MgAl4As4S (R3m) by r2SCAN → net magnetic moment 0.00 μB/formula unit
MgCoAs (Pnma) by PBEsol (remark: the magnetic order is undecided) → total magnetic moment 0.00 μB per formula unit
PtInS4 (P-1) by r²SCAN+rVV10 → net magnetic moment 0.00 μB/formula unit
HgSnF6 (R-3) by r2SCAN → total magnetization per formula unit 0.00 μB
FrYbS2 (R-3m) by r²SCAN+rVV10 → magnetic moment 0.00 μB/formula unit
CaCu2AlS4 (I-42m) by r2SCAN → total magnetic moment per formula unit 0.00 μB
Mn3FePdNi5 (Pmm2) by PBEsol (remark: another spin order may be lower) → magnetic moment per formula unit 15.57 μB
Mn2Li3Au3 (Pmmm) by HSE06 (remark: not the ground state) → total magnetic moment 9.37 μB per formula unit
CdCu5O6 (Cm) by PBE → total spin moment 0.00 μB per formula unit
LiBaIn2Cl5 (P-42m) by r²SCANh → magnetic moment 0.00 μB per formula unit
Ca4Bi3 (I-43d) by r²SCAN+rVV10 → total magnetic moment per formula unit 0.00 μB
KP3 (P1) by HSE06 → magnetic moment 0.00 μB/formula unit
Cs2Br5Cl12 (C2/m) by r²SCAN+rVV10 → total magnetic moment per formula unit 0.00 μB
Mg3Fe9Cr4O24 (P1) by r2SCAN → total spin moment 0.00 μB/formula unit
MnPb (P2_13) by PBEsol+SOC (remark: another spin order may be lower) → total magnetic moment 3.73 μB/formula unit
Li2NiFe2O5 (C2/c) by r²SCAN+U → M_tot 0.00 μB per formula unit